First-principles data

formula, space group, case, functional, remark, result
two-layer pseudowollastonite (calcium metasilicate), -, "neutral Vac(O), site 8f at 0.11 0.31 0.75, O-rich", DFT-r2SCAN, -, unrelaxed defect formation energy 6.56 eV; net moment change 0.0 μ_B
smirnite (Bi₂O₂(TeO₃)), -, "neutral Vac(O), site 8d at 0.3 0.16 0.77, O-rich", r2SCAN+rVV10, -, unrelaxed defect formation energy 3.07 eV; net moment change 0.0 μ_B
orthorhombic CaSn, "Cmcm, no. 63", "neutral Vac(Sn), Sn-rich", DFT-r2SCAN, -, unrelaxed defect formation energy 1.99 eV
monoclinic Sc₄GeTe₄, "C2/m, no. 12", "neutral Vac(Ge), Ge-rich", r2SCAN+rVV10, -, unrelaxed defect formation energy 3.09 eV; net moment change 0.0 μ_B
pyrochlore gadolinium ruthenate, -, "neutral Vac(O), site 48f at 0.42 0.12 0.12, O-rich", DFT-r2SCAN, -, unrelaxed defect formation energy 4.63 eV; net moment change 0.0 μ_B
tetragonal tungsten trioxide, "P4/nmm, no. 129", "neutral Vac(O), site 2c at 0.25 0.25 0.51, O-rich", DFT-r2SCAN, "Another defect let the crystal relax to a form that is 6 meV per atom lower, so the crystal is unstable at 0 K, and these numbers are for the undistorted form", unrelaxed defect formation energy 5.01 eV; net moment change 0.0 μ_B
UFe2B6, Immm, "neutral B vacancy, site 4h at 0 0.14 0.5, B-rich", DFT-r2SCAN, -, unrelaxed defect formation energy 1.77 eV; net moment change 0.0 μ_B
orthorhombic Cu₂Cr₃HfS₈, "Pmna, no. 53", "neutral Vac(Hf), Hf-rich", DFT-r2SCAN, -, unrelaxed defect formation energy 8.00 eV; net moment change -4 μ_B
orthorhombic VCoB₃, "Cmcm, no. 63", "neutral Va(Co), Co-rich", DFT-r2SCAN, -, unrelaxed defect formation energy 2.13 eV; net moment change 0.0 μ_B
monoclinic Y₈Rh₅C₁₂, "C2/m, no. 12", "neutral Vac(C), site 4i at 0.17 0 0.35, C-rich", DFT-r2SCAN, -, unrelaxed defect formation energy 2.37 eV; net moment change 0.0 μ_B
infinite-layer LaNiO₂, -, "neutral Vac(O), O-rich", r2SCAN+U, -, unrelaxed defect formation energy 5.61 eV; net moment change 0.0 μ_B
chalcopyrite copper aluminum disulfide, -, "neutral Vac(Cu), Cu-rich", DFT-r2SCAN, -, unrelaxed defect formation energy 0.89 eV
tetragonal AgCd₂GaTe₄, "I4̄2m, no. 121", "neutral Vac(Ag), Ag-rich", r2SCAN+rVV10, -, unrelaxed defect formation energy 0.96 eV
monoclinic Sc₅SeS₅, "C2/m, no. 12", "neutral Vac(Sc), site 2a at 0 0 0, Sc-rich", DFT-r2SCAN, -, unrelaxed defect formation energy 1.83 eV; net moment change 0.0 μ_B
orthorhombic silver metasilicate, "P2₁2₁2₁, no. 19", "neutral Vac(Ag), site 4a at 0.02 0.09 0.28, Ag-rich", DFT-r2SCAN, -, unrelaxed defect formation energy 1.13 eV
trigonal Cu₂GaAlO₄, "P3̄m1, no. 164", "neutral Vac(Cu), Cu-rich", DFT-r2SCAN, -, unrelaxed defect formation energy 1.45 eV; net moment change 1 μ_B